At the PET-OMAD-S+D3(BJ) (machine-learned potential) level, BiGaSe3 (R3m) shows a formation energy of -0.38 eV/atom.
At the DFT-PBEsol level, ScCu2 (I4/mmm) shows a formation energy of -0.26 eV/atom.
According to DFT (r2SCAN), Ag3GeO4 (P-43n) has a formation energy of -0.76 eV/atom.
At the WC level, MgHgS2 (Cm) (remark: doubtful: it includes the strain energy of another functional's geometry) shows a formation energy of -0.79 eV/atom.
According to r²SCAN+U, cubic perovskite strontium ferrate(IV) has a formation energy of -2.24 eV/atom.
According to DFT (r2SCAN), ordered K0.5Li0.5O (P63/mmc) has a formation energy of -1.31 eV/atom.
At the DFT (r2SCAN) level, Fe4RhAu (F-43m) shows a formation energy of 0.03 eV/atom.
At the BEEF-vdW level, ZnGeO3 (P-1) shows a formation energy of -1.52 eV/atom.
At the vdW-DF3-opt2 level, Ta2NbMoTe8 (Pm) shows a formation energy of -0.34 eV/atom.
According to DFT (r2SCAN), MgHfAuIn (P4mm) has a formation energy of -0.38 eV/atom.
At the DFT (LDA) level, In5Ga2Sb7 (F222) (remark: doubtful: it includes the strain energy of another functional's geometry) shows a formation energy of 0.02 eV/atom.
According to r²SCAN+U, Li2VF5·H2O (P-1) has a formation energy of -2.61 eV/atom.
At the DFT (r2SCAN) level, Ag2HfWO6 (R-3) shows a formation energy of -2.09 eV/atom.
At the r²SCAN+rVV10 level, Cu5Te2F (P-1) shows a formation energy of -0.30 eV/atom.
At the r²SCAN+rVV10 level, Na6PdSc2O7 (P-1) shows a formation energy of -2.19 eV/atom.
According to DFT (r2SCAN), CsLu2F8 (Cmmm) has a formation energy of -3.77 eV/atom.